Simulation summary

We ran HSE06 + spin-orbit coupling on Pb₂Mg₂Ba (P4/nmm) and found that its S (undoped, τ ∝ 1/DOS, 600 K) is -57 uV/K and its S (undoped, τ ∝ 1/DOS, 900 K) is -70 uV/K. When IrAgS₂ (P2₁/m) is calculated with r2SCAN + spin-orbit coupling (remark: The undoped crystal's own electrons and holes change the coefficient by 10 μV/K or more up to 10¹⁸ per cm³ at 900 K, and the second set's often at heavier doping and lower temperature too. Those values hang on the gap, and on giving electrons and holes the same relaxation time. r2SCAN usually makes a gap too narrow. HSE06 gives these bands a gap of 1.82 eV), the S (undoped, τ ∝ 1/DOS, 600 K) is -757 uV/K and the S (undoped, τ ∝ 1/DOS, 900 K) is -522 uV/K. When Al₂Ca₃P₄ (C2/c) is calculated with r2SCAN + spin-orbit coupling, the S (undoped, τ ∝ 1/DOS, 900 K) is 576 uV/K. We ran r2SCAN + spin-orbit coupling on SnGaBa₂As (P2₁/m) (remark: The undoped crystal's own electrons and holes change the coefficient by 10 μV/K or more up to 10¹⁹ per cm³ at 300 K, up to 10²⁰ at 600 K and up to 10²⁰ at 900 K, and the second set's often at heavier doping and lower temperature too. Those values hang on the gap, and on giving electrons and holes the same relaxation time. r2SCAN usually makes a gap too narrow. HSE06 gives these bands a gap of 0.22 eV) and found that its S (undoped, τ ∝ 1/DOS, 300 K) is 123 uV/K, its S (undoped, τ ∝ 1/DOS, 600 K) is 94 uV/K and its S (undoped, τ ∝ 1/DOS, 900 K) is 76 uV/K. When α-TiNI (Pmmn) is calculated with r2SCAN + spin-orbit coupling (remark: The undoped crystal's own electrons and holes change the coefficient by 10 μV/K or more up to 10¹⁹ per cm³ at 300 K, up to 10²⁰ at 600 K and up to 10²⁰ at 900 K, and the second set's often at heavier doping and lower temperature too. Those values, of which some even have their sign reversed, hang on the gap, and on giving electrons and holes the same relaxation time. r2SCAN usually makes a gap too narrow. HSE06 gives these bands a gap of 0.47 eV), the S (undoped, τ ∝ 1/DOS, 300 K) is 28 uV/K, the S (undoped, τ ∝ 1/DOS, 600 K) is -6 uV/K and the S (undoped, τ ∝ 1/DOS, 900 K) is -31 uV/K. We ran HSE06 + spin-orbit coupling on AgAuP3 (C2/m) and found that its S (undoped, τ ∝ 1/DOS, 300 K) is -470 uV/K, its S (undoped, τ ∝ 1/DOS, 600 K) is -314 uV/K and its S (undoped, τ ∝ 1/DOS, 900 K) is -258 uV/K. When SnZnCu₂TeSe₃ (Cm) is calculated with r2SCAN + spin-orbit coupling (remark: The undoped crystal's own electrons and holes change the coefficient by 10 μV/K or more up to 10¹⁹ per cm³ at 300 K, up to 10²⁰ at 600 K and up to 10²⁰ at 900 K, and the second set's often at heavier doping and lower temperature too. Those values, of which some even have their sign reversed, hang on the overlap, and on giving electrons and holes the same relaxation time. r2SCAN can close a real gap. HSE06 gives these bands a gap of 0.48 eV), the S (undoped, τ ∝ 1/DOS, 300 K) is -90 uV/K, the S (undoped, τ ∝ 1/DOS, 600 K) is -86 uV/K and the S (undoped, τ ∝ 1/DOS, 900 K) is -74 uV/K. When SnZnLi₂ (Fm3̄m) is calculated with r2SCAN + spin-orbit coupling (remark: The undoped crystal's own electrons and holes change the coefficient by 10 μV/K or more up to 10²¹ per cm³ at 300 K, up to 10²¹ at 600 K and up to 10²¹ at 900 K, and the second set's often at heavier doping and lower temperature too. Those values hang on the overlap, and on giving electrons and holes the same relaxation time. r2SCAN can close a real gap. HSE06 gives these bands no gap), the S (undoped, τ ∝ 1/DOS, 300 K) is -2 uV/K, the S (undoped, τ ∝ 1/DOS, 600 K) is 1 uV/K and the S (undoped, τ ∝ 1/DOS, 900 K) is 4 uV/K. We ran HSE06 + spin-orbit coupling on Al₃Ru₄B₂ (P4/mmm) and found that its S (undoped, τ ∝ 1/DOS, 300 K) is 9 uV/K, its S (undoped, τ ∝ 1/DOS, 600 K) is 3 uV/K and its S (undoped, τ ∝ 1/DOS, 900 K) is -6 uV/K. When CuMgAs (P4/nmm) is calculated with r2SCAN + spin-orbit coupling (remark: The undoped crystal's own electrons and holes change the coefficient by 10 μV/K or more up to 10¹⁹ per cm³ at 300 K, up to 10²⁰ at 600 K and up to 10²⁰ at 900 K, and the second set's often at heavier doping and lower temperature too. Those values hang on the gap, and on giving electrons and holes the same relaxation time. r2SCAN usually makes a gap too narrow. HSE06 gives these bands a gap of 0.16 eV), the S (undoped, τ ∝ 1/DOS, 300 K) is 98 uV/K, the S (undoped, τ ∝ 1/DOS, 600 K) is 63 uV/K and the S (undoped, τ ∝ 1/DOS, 900 K) is 49 uV/K. We ran r2SCAN + spin-orbit coupling on YLaO₂ (R3̄m) (remark: The undoped crystal's own electrons and holes change the coefficient by 10 μV/K or more up to 10²⁰ per cm³ at 300 K, up to 10²¹ at 600 K and up to 10²¹ at 900 K, and the second set's often at heavier doping and lower temperature too. Those values, of which some even have their sign reversed, hang on the overlap, and on giving electrons and holes the same relaxation time. r2SCAN can close a real gap. HSE06 gives these bands no gap) and found that its S (undoped, τ ∝ 1/DOS, 300 K) is -17 uV/K, its S (undoped, τ ∝ 1/DOS, 600 K) is 7 uV/K and its S (undoped, τ ∝ 1/DOS, 900 K) is 30 uV/K. We ran r2SCAN + spin-orbit coupling on Cu₂GeTe₃ (Imm2) (remark: The undoped crystal's own electrons and holes change the coefficient by 10 μV/K or more up to 10²¹ per cm³ at 300 K, up to 10²¹ at 600 K and up to 10²¹ at 900 K, and the second set's often at heavier doping and lower temperature too. Those values, of which some even have their sign reversed, hang on the overlap, and on giving electrons and holes the same relaxation time. r2SCAN can close a real gap) and found that its S (undoped, τ ∝ 1/DOS, 300 K) is -9 uV/K, its S (undoped, τ ∝ 1/DOS, 600 K) is -14 uV/K and its S (undoped, τ ∝ 1/DOS, 900 K) is -15 uV/K. We ran HSE06 + spin-orbit coupling on GaMgY (P6̄2m) and found that its S (undoped, τ ∝ 1/DOS, 300 K) is 8 uV/K, its S (undoped, τ ∝ 1/DOS, 600 K) is 14 uV/K and its S (undoped, τ ∝ 1/DOS, 900 K) is 13 uV/K. We ran HSE06 + spin-orbit coupling on MoW₂Se₄S₂ (P3m1) and found that its S (undoped, τ ∝ 1/DOS, 600 K) is -136 uV/K and its S (undoped, τ ∝ 1/DOS, 900 K) is -166 uV/K. We ran r2SCAN + spin-orbit coupling on InAgGeSe₄ (I4̄) and found that its S (undoped, τ ∝ 1/DOS, 900 K) is -682 uV/K. When PtSi₃P₂ (P1) is calculated with HSE06 + spin-orbit coupling, the S (undoped, τ ∝ 1/DOS, 600 K) is -580 uV/K and the S (undoped, τ ∝ 1/DOS, 900 K) is -444 uV/K.